[r2SCAN+rVV10] BaCuAgSb2 (barium copper silver antimonide) [P4/nmm]: mean Bader charge (Ba) = 1.28 e, mean Bader charge (Cu) = -0.13 e, mean Bader charge (Ag) = -0.16 e, mean Bader charge (Sb) = -0.49 e
[DFT (r2SCAN)] NdPt3 [Pm-3m]: mean Bader charge (Nd) = 1.66 e, mean Bader charge (Pt) = -0.55 e
[DFT (r2SCAN)] Y6RhIr5 intermetallic [Cmmm]: mean Bader charge (Y) = 1.68 e, mean Bader charge (Rh) = -1.34 e, mean Bader charge (Ir) = -1.75 e
[r2SCAN+U] SrZnPuO5 (strontium zinc plutonium oxide) [C2/c]: mean Bader charge (Sr) = 1.66 e, mean Bader charge (Zn) = 1.34 e, mean Bader charge (Pu) = 2.70 e, mean Bader charge (O) = -1.14 e
[DFT (r2SCAN)] MgAgAu4 [C2/m]: mean Bader charge (Mg) = 1.64 e, mean Bader charge (Ag) = 0.11 e, mean Bader charge (Au) = -0.44 e
[DFT (r2SCAN)] La2RuCu3 intermetallic [Cm]: mean Bader charge (La) = 1.34 e, mean Bader charge (Ru) = -1.08 e, mean Bader charge (Cu) = -0.53 e
[DFT (r2SCAN)] HfTi2Te (hafnium titanium telluride) [Pnma]: mean Bader charge (Hf) = 0.70 e, mean Bader charge (Ti) = 0.51 e, mean Bader charge (Te) = -1.72 e
[DFT (r2SCAN)] Ca3Pu2ZrN6 (calcium plutonium zirconium nitride) [C2/m]: mean Bader charge (Ca) = 1.45 e, mean Bader charge (Pu) = 1.99 e, mean Bader charge (Zr) = 2.28 e, mean Bader charge (N) = -1.77 e
[DFT (r2SCAN)] Ti2Rh3Sn2 intermetallic [R3m]: mean Bader charge (Ti) = 1.48 e, mean Bader charge (Rh) = -1.16 e, mean Bader charge (Sn) = 0.27 e
[DFT (r2SCAN)] RbCuPu2S4 (rubidium copper plutonium sulfide) [Cmcm]: mean Bader charge (Rb) = 0.82 e, mean Bader charge (Cu) = 0.47 e, mean Bader charge (Pu) = 1.80 e, mean Bader charge (S) = -1.22 e
[r2SCAN+rVV10] Sr2Bi4Sb [Fmmm]: mean Bader charge (Sr) = 1.37 e, mean Bader charge (Bi) = -0.52 e, mean Bader charge (Sb) = -0.65 e
[DFT (r2SCAN)] δ-alumina trihydrate: mean Bader charge (Al) = 2.60 e, mean Bader charge (O) = -1.48 e, mean Bader charge (H) = 0.62 e
[DFT (r2SCAN)] Sc3TiCu2 intermetallic [P4mm]: mean Bader charge (Sc) = 1.05 e, mean Bader charge (Ti) = 0.38 e, mean Bader charge (Cu) = -1.77 e
[r2SCAN+rVV10] AgTaS3 (silver tantalum sulfide) [P21/m]: mean Bader charge (Ag) = 0.40 e, mean Bader charge (Ta) = 2.11 e, mean Bader charge (S) = -0.84 e
[DFT (r2SCAN)] Ti5Ge4 (titanium germanide) [Pnma]: mean Bader charge (Ti) = 1.23 e, mean Bader charge (Ge) = -1.53 e
[DFT (r2SCAN)] YScAu intermetallic [P-62m]: mean Bader charge (Y) = 1.59 e, mean Bader charge (Sc) = 1.38 e, mean Bader charge (Au) = -2.97 e
[DFT (r2SCAN)] YHS [P-6m2]: mean Bader charge (Y) = 1.96 e, mean Bader charge (H) = -0.63 e, mean Bader charge (S) = -1.34 e
[DFT (r2SCAN)] Sr2Li3C6O6N6F [P63/m]: mean Bader charge (Li) = 0.91 e, mean Bader charge (Sr) = 1.69 e, mean Bader charge (C) = 1.84 e, mean Bader charge (O) = -1.35 e, mean Bader charge (N) = -1.36 e, mean Bader charge (F) = -0.90 e
[DFT (r2SCAN)] V2GaN (vanadium gallium nitride) [R3m]: mean Bader charge (V) = 1.14 e, mean Bader charge (Ga) = -0.58 e, mean Bader charge (N) = -1.70 e
[r2SCAN+rVV10] LaY3Sb4 (lanthanum yttrium antimonide) [Cmmm]: mean Bader charge (La) = 1.57 e, mean Bader charge (Y) = 1.75 e, mean Bader charge (Sb) = -1.70 e
[DFT (r2SCAN)] SrFeAl11 intermetallic [C2/m]: mean Bader charge (Sr) = 1.25 e, mean Bader charge (Fe) = -1.81 e, mean Bader charge (Al) = 0.05 e
[DFT (r2SCAN)] PbNb3S6 [P63/mcm]: mean Bader charge (Pb) = 1.17 e, mean Bader charge (Nb) = 1.61 e, mean Bader charge (S) = -1.00 e
[DFT (r2SCAN)] CaAuIn3 intermetallic [P21/m]: mean Bader charge (Ca) = 1.43 e, mean Bader charge (Au) = -1.26 e, mean Bader charge (In) = -0.05 e
[r2SCAN+rVV10] Cs3Bi7Se12 [Cm]: mean Bader charge (Cs) = 0.80 e, mean Bader charge (Bi) = 1.14 e, mean Bader charge (Se) = -0.86 e
[r2SCAN+rVV10] C16H19OP [Pc]: mean Bader charge (C) = -0.16 e, mean Bader charge (H) = 0.04 e, mean Bader charge (P) = 3.20 e, mean Bader charge (O) = -1.52 e
[DFT (r2SCAN)] Y2Ni2Ir5 intermetallic [R-3m]: mean Bader charge (Y) = 1.82 e, mean Bader charge (Ni) = 0.03 e, mean Bader charge (Ir) = -0.74 e
[DFT (r2SCAN)] TiCoP (titanium cobalt phosphide) [Pnma]: mean Bader charge (Ti) = 1.45 e, mean Bader charge (Co) = -0.21 e, mean Bader charge (P) = -1.24 e
[DFT (r2SCAN)] Nb5W5Mo2 intermetallic [C2/m]: mean Bader charge (Nb) = 0.59 e, mean Bader charge (W) = -0.51 e, mean Bader charge (Mo) = -0.21 e
[DFT (r2SCAN)] Ca4PS2Cl [I4/mmm]: mean Bader charge (Ca) = 1.50 e, mean Bader charge (P) = -2.02 e, mean Bader charge (S) = -1.54 e, mean Bader charge (Cl) = -0.89 e
[DFT (r2SCAN)] Ti2Lu2O5Se2 [I4/mmm]: mean Bader charge (Lu) = 2.06 e, mean Bader charge (Ti) = 2.32 e, mean Bader charge (O) = -1.26 e, mean Bader charge (Se) = -1.23 e
[r2SCAN+rVV10] Rb2Ag2SrBr6 (rubidium silver strontium bromide) [C2/m]: mean Bader charge (Rb) = 0.86 e, mean Bader charge (Ag) = 0.47 e, mean Bader charge (Sr) = 1.58 e, mean Bader charge (Br) = -0.71 e
[DFT (r2SCAN)] YAlSn2 [P4/mmm]: mean Bader charge (Y) = 1.51 e, mean Bader charge (Al) = -0.07 e, mean Bader charge (Sn) = -0.72 e